First-principles data

crystal  symmetry  system  method  remark  result
Ba5CaTe6  C2/m  (10-1) surface, ending in Te over Ba5CaTe4  r2SCAN+rVV10  -  tensile surface stress averaged over directions 0.5 N/m
Nd2Pt2O7  Fd-3m  electrons  HSE06  -  Seebeck coefficient at 300 K (doping 1e+18 per cm³) -542 μV/K; Seebeck coefficient at 300 K (doping 1e+19 per cm³) -346 μV/K; Seebeck coefficient at 300 K (doping 1e+20 per cm³) -161 μV/K; Seebeck coefficient at 300 K (doping 1e+21 per cm³) -43 μV/K
Ba2PtAuAl4  #38  -  r2SCAN  metallic, and in good metals electrons carry most of the heat  bulk over shear modulus 1.88; longitudinal sound speed 3.92 km/s; transverse sound speed 2.18 km/s; mean sound speed 2.43 km/s; Debye temperature 248 K; minimum lattice thermal conductivity 0.54 W/(m K)
Nb14ZnSn  P4/mmm  -  r2SCAN  -  formation energy -0.01 eV/atom
HgCd2Se3  Cc  Cd vacancy, site 4a at 0.0 0.25 0.5  r2SCAN+rVV10 with HSE06 band edges  further charges may be stable  transition level above valence band (+2/0) 0.30 eV; transition level below conduction band (+2/0) 0.64 eV; transition level above valence band (0/-2) 0.39 eV; transition level below conduction band (0/-2) 0.54 eV
Li5Cr2V3O10  #2  -  r2SCAN+U  -  formation energy -2.42 eV/atom
La2ZrO5  Pnma  -  r2SCAN  -  elongation of the equilibrium shape 1.04; flatness of the equilibrium shape 1.11; share of the equilibrium shape on its main form of face 46 %; mean surface energy of the equilibrium shape 0.954 J/m²; formation energy of a 5 nm particle -3.618 eV per atom; sphericity of the equilibrium shape 0.89
P-3m1 MgCl2(0001) on Immm K2PtS2(011)  -  -  r2SCAN+rVV10  -  work of separation 0.210 J/m²; shortest distance across 3.21 Å; interface dipole -0.0908 eV